DFT results

Calculations on Rb2MnI6 (Fm-3m) with PET-OMat-S (machine-learned potential) yield a unit-cell volume of 1515 Å³ and a number of atoms in the cell of 36.